Calculated properties

Ag2La6Ni (space group P21/c)
functional: DFT-r2SCAN
N(EF): 1.14 per eV per atom

BaPd2SbP (space group I4/mmm)
functional: DFT-r2SCAN
N(EF): 0.36 per eV per atom

Fe2Pd5Pt (space group Pbam)
functional: DFT-r2SCAN
N(EF): 0.51 per eV per atom

AgPt2Zn (space group R-3m)
functional: DFT-r2SCAN
N(EF): 0.43 per eV per atom

Ca3Cd2In (space group Cmmm)
functional: DFT-r2SCAN
N(EF): 0.54 per eV per atom

CaMgNi2Ge2 (space group P-3m1)
functional: DFT-r2SCAN
N(EF): 0.45 per eV per atom

CrMgS4Ti (space group Imma)
functional: DFT-r2SCAN
N(EF): 0.18 per eV per atom

Al5AuIrLa (space group Imm2)
functional: DFT-r2SCAN
N(EF): 0.29 per eV per atom

Y6Ag5Ga (space group Cmmm)
functional: DFT-r2SCAN
N(EF): 0.56 per eV per atom

WIr2 (space group Cmcm)
functional: DFT-r2SCAN
N(EF): 0.59 per eV per atom

Hf5MgN6 (space group C2/m)
functional: DFT-r2SCAN
N(EF): 0.23 per eV per atom

Ba3Ag2Au3 (space group Cmcm)
functional: DFT-r2SCAN
N(EF): 0.41 per eV per atom

AuInMg4 (space group Pmmm)
functional: DFT-r2SCAN
N(EF): 0.35 per eV per atom

AlIrZr (space group Pnma)
functional: DFT-r2SCAN
N(EF): 0.52 per eV per atom

Au2BiPd3 (space group P-3m1)
functional: DFT-r2SCAN
N(EF): 0.40 per eV per atom

As4Ni3PtY2 (space group P-4m2)
functional: DFT-r2SCAN
N(EF): 0.40 per eV per atom